Ca4InRh (P-1), spin-orbit: if heavy by r²SCAN → ω_log (r2SCAN, with any SOC correction) 7.9 meV, twice the first moment of the Eliashberg function α²F(ω) 31.5 meV²
Rh3Ru (R-3m), spin-orbit: if heavy by r²SCAN → ω_log (r2SCAN, with any SOC correction) 21.3 meV, clean-limit λ_L (r2SCAN, SOC-corrected where applicable) 27 nm, clean-limit coherence length (r2SCAN, with any SOC correction) 440 nm, r2SCAN pairing gap variation over the Fermi surface, with spin-orbit correction if any 53 %, product λ⟨ω²⟩ of EPC constant and mean square phonon frequency in r2SCAN, with any SOC correction 231 meV²